Simulation summary

Task: estimate the r²SCAN result for AgScSe2O8 (space group R-3, rhombohedral).
Answer: electron density-of-states effective mass 0.51 m0, electron effective density of states (Nc) at 300 K 9e+18 cm⁻³, energy difference between the first and second conduction bands 1.65 eV, hole effective mass m_p* 4.1 m0, DOS effective mass m*_DOS (holes) 13 m0 and effective density of states in the valence band at 300 K 1.1e+21 cm⁻³

Task: estimate the r²SCAN+U+rVV10 result for TlAgMnBr6 (space group P312).
Answer: size of the Mn NMR quadrupolar coupling C_Q 3.79 MHz, highest nuclear quadrupole resonance frequency of manganese 1.14 MHz, main component V_zz of the EFG tensor at Br 31.6 ×10²¹ V/m², Br-site field-gradient asymmetry parameter 0.72, size of the Br NMR quadrupolar coupling C_Q 236 MHz and highest nuclear quadrupole resonance frequency of bromine 128 MHz